With r2SCAN with HSE06 band edges, we obtain for a N substitutional on O in tetragonal Sr2CuGaO3S (P4/nmm, tetragonal) (site 4f at 0.75 0.25 0.29) (remark: further charges may be stable) a ZPL (e⁻ capture at q = 0) of 1.53 eV, a Franck–Condon shift for electron capture at charge 0 of 0.70 eV, an average phonon energy for electron capture in charge state 0 of 51 meV, a lower bound to the Huang-Rhys S factor for electron capture at a centre in charge state 0 of 13.9, a classical barrier for nonradiative electron capture in the 0 charge state of 0.24 eV and a luminescence peak if a centre of charge 0 captures an electron radiatively of 0.83 eV.